Calculated properties

With Boltzmann equation in r²SCAN+U, we obtain for monoclinic NiSnSi₂O₇ (#5) (temperature: 300) (remark: without scattering by spins) a Tr(κph)/3 at room temperature from the phonon Boltzmann equation at the r2SCAN+U level of 3.23 W m-1 K-1, a lattice thermal conductivity along the least conductive direction at room temperature (r2SCAN+U) of 2.90 W m-1 K-1 and a ratio of maximum to minimum directional lattice thermal conductivity at room temperature from the Boltzmann transport equation with r2SCAN+U of 1.34.